First-principles data

formula & space group & method & mean atoms-in-molecules (AIM) basin volume for K [Å³] & mean atoms-in-molecules (AIM) basin volume for Ti [Å³] & mean atoms-in-molecules (AIM) basin volume for O [Å³] \\
\hline
K$_{4}$TiO$_{4}$ & P-1 & r2SCAN meta-GGA & 20.3 & 8.6 & 19.5 \\